Computed values

Compound	Symmetry	Functional	Result
Cs<sub>3</sub>GdI<sub>6</sub>	R-3c, No. 167	PBE	unit cell volume (hexagonal axes) 3428 Å³; number of atoms in the cell 60
Na<sub>3</sub>Sr<sub>2</sub>WO<sub>6</sub>	C2/m, No. 12	r2SCAN+U	unit cell volume (24 atoms) 337.9 Å³
Ti<sub>6</sub>PdHg	Pm-3, No. 200	r2SCAN	conventional cell volume (8 atoms) 133.5 Å³; volume per atom 16.69 Å³
Li<sub>2</sub>GeTeO<sub>6</sub>	R3, No. 146	r2SCAN	cell volume V (hexagonal axes, Z = 3) 311.4 Å³
Al<sub>4</sub>SbAs<sub>3</sub>	P2<sub>1</sub>, No. 4	PBEsol	volume of the unit cell 354.6 Å³; number of formula units Z 2; volume per atom 22.16 Å³
BaGa2O4	Pnma	PBEsol	volume of the conventional unit cell (Z = 4) 343.1 Å³; volume per atom 12.25 Å³
YCo	Cmcm, No. 63	PBEsol	unit cell volume 153.9 Å³; number of formula units Z 4; volume per atom 19.23 Å³
BaBiS3	Pm-3m	MACE-MPA-0 (machine-learned potential)	cell volume 147.3 Å³; number of formula units Z 1
Tb<sub>3</sub>Sb<sub>2</sub>Te	C2/c, No. 15	r2SCAN+rVV10	conventional cell volume (24 atoms) 704.9 Å³
Nb<sub>4</sub>SbSe<sub>8</sub>	F-43m, No. 216	PET-MAD-S 1.6 (machine-learned potential)	unit cell volume (Z = 4) 1227 Å³
zincblende zinc telluride	-	LDA	unit cell volume (8 atoms) 213.4 Å³
La<sub>3</sub>NiAg<sub>2</sub>	P4/mmm, No. 123	HSE06	volume of the conventional unit cell (6 atoms) 156.7 Å³
Sc<sub>2</sub>AuTl	P4/mmm, No. 123	optB88-vdW	cell volume 85.72 Å³; number of atoms in the cell 4
α-aluminum oxide	-	MS2	cell volume V (hexagonal axes) 254.1 Å³; number of atoms in the cell 30
TiPdGe	P-62m, No. 189	AM05	volume of the unit cell 137.1 Å³; number of formula units Z 3
Rb<sub>2</sub>NaHfOF<sub>5</sub>	I4mm, No. 107	r2SCAN	unit cell volume (20 atoms) 326.8 Å³